Calculated properties

| Crystal | Space group | Theory | Result |
|---|---|---|---|
| orthorhombic CaAuAl | Pnma, no. 62 | DFT (r2SCAN) | ε″ (interband, 3 eV) 11; ε″ (interband, 5 eV) 4.6 |
| tetragonal WCoPt₂ | I4/mmm, no. 139 | DFT (r2SCAN) | ε″ (interband, 3 eV) 29; ε″ (interband, 5 eV) 9.4 |
| orthorhombic CaNiAg | Imma, no. 74 | DFT (r2SCAN) | ε″ (interband, 0.5 eV) 68; ε″ (interband, 0.75 eV) 61; ε″ (interband, 1 eV) 40; ε″ (interband, 1.25 eV) 29; ε″ (interband, 1.5 eV) 22; ε″ (interband, 2 eV) 17 |
| Hf4PdZn | Cmmm | DFT (r2SCAN) | ε″ (interband, 0.5 eV) 58; ε″ (interband, 0.75 eV) 49; ε″ (interband, 1 eV) 40; ε″ (interband, 1.25 eV) 30; ε″ (interband, 1.5 eV) 24; ε″ (interband, 2 eV) 22 |
| tetragonal LaCuZnGe₂ | I4̄m2, no. 119 | DFT (r2SCAN) | ε″ (interband, 3 eV) 16; ε″ (interband, 5 eV) 9.6 |
| YZrPd2 | Amm2 | DFT (r2SCAN) | ε″ (interband, 0.5 eV) 67; ε″ (interband, 0.75 eV) 50; ε″ (interband, 1 eV) 37; ε″ (interband, 1.25 eV) 23; ε″ (interband, 1.5 eV) 18; ε″ (interband, 2 eV) 18 |
| NbNi4Ga | C2/m | DFT (r2SCAN) | ε″ (interband, 0.5 eV) 78; ε″ (interband, 0.75 eV) 49; ε″ (interband, 1 eV) 35; ε″ (interband, 1.25 eV) 26; ε″ (interband, 1.5 eV) 21; ε″ (interband, 2 eV) 26 |
| tetragonal TaNi₄Zn₅ | P4/mmm, no. 123 | DFT (r2SCAN) | ε″ (interband, 0.5 eV) 74; ε″ (interband, 0.75 eV) 62; ε″ (interband, 1 eV) 38; ε″ (interband, 1.25 eV) 29; ε″ (interband, 1.5 eV) 22; ε″ (interband, 2 eV) 14 |